Simulation summary

We ran r²SCAN on BiAg2 (space group Fd-3m) and found that its ε_2 at 0.5 eV excluding the intraband (Drude) term is 44, its ε_2 at 0.75 eV excluding the intraband (Drude) term is 38, its ε_2 at 1 eV excluding the intraband (Drude) term is 34, its ε_2 at 1.25 eV excluding the intraband (Drude) term is 28, its ε_2 at 1.5 eV excluding the intraband (Drude) term is 29 and its ε_2 at 2 eV excluding the intraband (Drude) term is 28.
We ran r²SCAN on Ni4ZrGe2 (space group P42/mnm) and found that its ε_2 at 3 eV excluding the intraband (Drude) term is 11 and its ε_2 at 5 eV excluding the intraband (Drude) term is 8.7.
We ran r²SCAN on Al3RuY3 (space group C2/m) and found that its ε_2 at 3 eV excluding the intraband (Drude) term is 11 and its ε_2 at 5 eV excluding the intraband (Drude) term is 6.9.
We ran r²SCAN on MgIr2 (space group P63/mmc) and found that its ε_2 at 0.5 eV excluding the intraband (Drude) term is 36, its ε_2 at 0.75 eV excluding the intraband (Drude) term is 22, its ε_2 at 1 eV excluding the intraband (Drude) term is 36, its ε_2 at 1.25 eV excluding the intraband (Drude) term is 44, its ε_2 at 1.5 eV excluding the intraband (Drude) term is 43 and its ε_2 at 2 eV excluding the intraband (Drude) term is 32.
We ran r²SCAN on GaAu4Cu8 (space group Pmm2) and found that its ε_2 at 0.5 eV excluding the intraband (Drude) term is 164, its ε_2 at 0.75 eV excluding the intraband (Drude) term is 83, its ε_2 at 1 eV excluding the intraband (Drude) term is 38, its ε_2 at 1.25 eV excluding the intraband (Drude) term is 22, its ε_2 at 1.5 eV excluding the intraband (Drude) term is 13 and its ε_2 at 2 eV excluding the intraband (Drude) term is 10.
When Zr2MnIr (space group P4/mmm) is calculated with r²SCAN, the ε_2 at 3 eV excluding the intraband (Drude) term is 14 and the ε_2 at 5 eV excluding the intraband (Drude) term is 13.
When AuIr4La2As3 (space group P-4m2) is calculated with r²SCAN, the ε_2 at 0.5 eV excluding the intraband (Drude) term is 25, the ε_2 at 0.75 eV excluding the intraband (Drude) term is 27, the ε_2 at 1 eV excluding the intraband (Drude) term is 24, the ε_2 at 1.25 eV excluding the intraband (Drude) term is 28, the ε_2 at 1.5 eV excluding the intraband (Drude) term is 25 and the ε_2 at 2 eV excluding the intraband (Drude) term is 19.
We ran r²SCAN on AlZn3Hf2 (space group Fmmm) and found that its ε_2 at 0.5 eV excluding the intraband (Drude) term is 32, its ε_2 at 0.75 eV excluding the intraband (Drude) term is 23, its ε_2 at 1 eV excluding the intraband (Drude) term is 23, its ε_2 at 1.25 eV excluding the intraband (Drude) term is 25, its ε_2 at 1.5 eV excluding the intraband (Drude) term is 21 and its ε_2 at 2 eV excluding the intraband (Drude) term is 16.
We ran r²SCAN on In5AgY (space group P4/mmm) and found that its ε_2 at 3 eV excluding the intraband (Drude) term is 13 and its ε_2 at 5 eV excluding the intraband (Drude) term is 4.2.
When Ag2GeP2 (space group I-42d) is calculated with r²SCAN, the ε_2 at 0.5 eV excluding the intraband (Drude) term is 0.11, the ε_2 at 0.75 eV excluding the intraband (Drude) term is 0.44, the ε_2 at 1 eV excluding the intraband (Drude) term is 0.61, the ε_2 at 1.25 eV excluding the intraband (Drude) term is 0.69, the ε_2 at 1.5 eV excluding the intraband (Drude) term is 0.94 and the ε_2 at 2 eV excluding the intraband (Drude) term is 3.3.
When SnGaPd3 (space group P21/m) is calculated with r²SCAN, the ε_2 at 0.5 eV excluding the intraband (Drude) term is 57, the ε_2 at 0.75 eV excluding the intraband (Drude) term is 41, the ε_2 at 1 eV excluding the intraband (Drude) term is 42, the ε_2 at 1.25 eV excluding the intraband (Drude) term is 28, the ε_2 at 1.5 eV excluding the intraband (Drude) term is 23 and the ε_2 at 2 eV excluding the intraband (Drude) term is 16.
We ran r²SCAN on Pt2Pd3Ta2 (space group C2/m) and found that its ε_2 at 0.5 eV excluding the intraband (Drude) term is 33, its ε_2 at 0.75 eV excluding the intraband (Drude) term is 24, its ε_2 at 1 eV excluding the intraband (Drude) term is 22, its ε_2 at 1.25 eV excluding the intraband (Drude) term is 22, its ε_2 at 1.5 eV excluding the intraband (Drude) term is 23 and its ε_2 at 2 eV excluding the intraband (Drude) term is 24.
When CuPdMgSr (space group R3m) is calculated with r²SCAN, the ε_2 at 0.5 eV excluding the intraband (Drude) term is 61, the ε_2 at 0.75 eV excluding the intraband (Drude) term is 62, the ε_2 at 1 eV excluding the intraband (Drude) term is 26, the ε_2 at 1.25 eV excluding the intraband (Drude) term is 13, the ε_2 at 1.5 eV excluding the intraband (Drude) term is 7.5 and the ε_2 at 2 eV excluding the intraband (Drude) term is 4.8.
When MgPd5As (space group P4/mmm) is calculated with r²SCAN, the ε_2 at 0.5 eV excluding the intraband (Drude) term is 38, the ε_2 at 0.75 eV excluding the intraband (Drude) term is 30, the ε_2 at 1 eV excluding the intraband (Drude) term is 26, the ε_2 at 1.25 eV excluding the intraband (Drude) term is 39, the ε_2 at 1.5 eV excluding the intraband (Drude) term is 35 and the ε_2 at 2 eV excluding the intraband (Drude) term is 23.
We ran r²SCAN on Zn11HfMg (space group C2/m) and found that its ε_2 at 3 eV excluding the intraband (Drude) term is 24 and its ε_2 at 5 eV excluding the intraband (Drude) term is 4.6.
When Zr3NiIr2Ga3 (space group P-62m) is calculated with r²SCAN, the ε_2 at 3 eV excluding the intraband (Drude) term is 19 and the ε_2 at 5 eV excluding the intraband (Drude) term is 13.